| Crystal | Space group | Functional | Result |
|---|---|---|---|
| thallium antimonide (TlSb2) | P6/mmm, #191 | DFT (PBEsol) | computed band gap 0.00 eV |
| FrH2Cl | Pmmn, #59 | r²SCAN+rVV10 | formation energy -1.09 eV per atom |
| In3SbS6 | P21/m | r²SCAN+rVV10 | electrons per atom (filled shells, In 5s) 0.9; band centre from the valence band top (filled shells, In 5s) -5.94 eV; electrons per atom (filled shells, In 5p) 1.5; electrons per atom (filled shells, Sb 5s) 1.9; band centre from the valence band top (filled shells, Sb 5s) -7.78 eV; electrons per atom (filled shells, Sb 5p) 2.3 |
| Zr2(PO4)2(SO4) (zirconium phosphate sulfate) | Cc, #9 | DFT (r2SCAN) | elastic constant (C46) -12.6 GPa |
| barium indium gallium germanide (BaIn2GaGe) | Imm2, #44 | DFT (r2SCAN) | quadrupole coupling size (Ga) 20.8 MHz; highest NQR line (Ga) 11.7 MHz; field gradient Vzz (Ge) 2.15 ×10²¹ V/m²; field gradient's asymmetry (Ge) 0.29; quadrupole coupling size (Ge) 10.2 MHz; highest NQR line (Ge) 1.68 MHz |
| Y3GaO6 | Cmc21 | DFT (r2SCAN) | percent change of axes for 1 percent of volume (a) 0.35; percent change of axes for 1 percent of volume (b) 0.39; percent change of axes for 1 percent of volume (c) 0.26 |
| Y6MnSi2S14 | P3, #143 | hybrid DFT (HSE06) | computed least direct gap 2.61 eV |
| HoCo6Ge6 | P6/mmm | DFT (r2SCAN) | states at the Fermi level per eV per atom of its element (Ho 5d) 0.16; states at the Fermi level per eV per atom of its element (Co 3d) 0.36; states at the Fermi level per eV per atom of its element (Ge 4s) 0.009; states at the Fermi level per eV per atom of its element (Ge 4p) 0.094 |